First-principles data

Task: estimate the r²SCAN result for trigonal B14O3Y10 [P-3m1].
Answer: magnetic moment 0.00 μB per formula unit

Task: estimate the r²SCAN result for hexagonal praseodymium silicide Pr5Si4 [P6/mmm] (remark: 4f moments left out).
Answer: magnetic moment 1.04 μB per formula unit

Task: estimate the r²SCAN result for LiTi2WIn2 [P4/mmm] (remark: the magnetic order is undecided).
Answer: magnetic moment 0.2 μB per formula unit

Q: What does r2SCAN+rVV10 give for rhombohedral potassium zinc arsenide K4ZnAs2 [R-3m]?
A: The magnetic moment is 0.00 μB per formula unit.

Q: What does WC give for CoPd [P4/mmm]?
A: The magnetic moment is 2.23 μB per formula unit.

Task: estimate the GGA-PBE result for L10-ordered GaMn (remark: other calculations of this phase find no net moment).
Answer: magnetic moment 2.47 μB per formula unit

Q: What does vdW-DF2 give for YBCO (Ba2YCu3O7)?
A: The magnetic moment is 0.00 μB per formula unit.

Task: estimate the LDA result for tetragonal Fe3Ni2 intermetallic [P4/mmm].
Answer: magnetic moment 8.52 μB per formula unit

Q: What does HSE give for tetragonal CSi [P42/mnm]?
A: The magnetic moment is 0.00 μB per formula unit.

Task: estimate the GGA-PBE result for VPd3 [Fmmm].
Answer: magnetic moment 0.00 μB per formula unit

Q: What does r2SCAN+rVV10 give for trigonal HgO6Sb2 [P-31m]?
A: The magnetic moment is 0.00 μB per formula unit.

Q: What does r2SCAN+rVV10 give for Ni4Al [I4/m]?
A: The magnetic moment is 1.52 μB per formula unit.

Q: What does vdW-DF-cx give for TlSbO2 [C2/c]?
A: The magnetic moment is 0.00 μB per formula unit.

Task: estimate the r²SCAN result for tetragonal AgCa2FeO3Se [P4/nmm].
Answer: magnetic moment 0.00 μB per formula unit

Task: estimate the optB86b-vdW result for CoS2 [Pa-3].
Answer: magnetic moment 0.98 μB per formula unit

Q: What does r²SCAN give for Zr4CoNi [I422]?
A: The magnetic moment is 0.00 μB per formula unit.

Task: estimate the r²SCAN result for rhombohedral Ti2MoCo6Ni3 intermetallic [R3m].
Answer: magnetic moment 3.91 μB per formula unit

Task: estimate the r2SCAN+rVV10 result for tetragonal platinum copper phosphide PtCu2P2 [I4/mcm].
Answer: magnetic moment 0.00 μB per formula unit

Q: What does GGA-PBEsol give for hexagonal GdY intermetallic [P-6m2] (remark: another spin order may be lower)?
A: The magnetic moment is 7.65 μB per formula unit.

Task: estimate the GGA-PBEsol result for tetragonal Mn2FePtNi2 intermetallic [P4mm] (remark: another spin order may be lower).
Answer: magnetic moment 11.66 μB per formula unit

Task: estimate the HSE result for Mn5CuGe2 [Amm2] (remark: another spin order may be lower).
Answer: magnetic moment 21.43 μB per formula unit

Q: What does r²SCAN give for tetragonal La8Hf15FeIr16 intermetallic [P-4m2]?
A: The magnetic moment is 0.00 μB per formula unit.

Task: estimate the r²SCAN result for tetragonal FeNi5Zn2 intermetallic [I4/mmm].
Answer: magnetic moment 0.00 μB per formula unit

Q: What does HSE give for tetragonal MgMnAu2 intermetallic [P4/mmm] (remark: other calculations of this phase find no net moment)?
A: The magnetic moment is 4.53 μB per formula unit.